Ge2CSi5 (I-4); SCAN+rVV10; mixing energy relative to Ge3Si5 and C3Si5 in the I-42m structure 57.81 meV/atom